PET-OMAD-S (machine-learned potential) gives Zr2PtRuSi2 (Pmn21) a unit cell volume (Z = 2) of 190.7 Å³ and a volume per atom of 15.89 Å³.